DFT results

With r2SCAN meta-GGA, we obtain for orthorhombic Sc4AsS2 (space group #62) a unit cell volume (28 atoms) of 531.4 Å³ and a volume per atom of 18.98 Å³.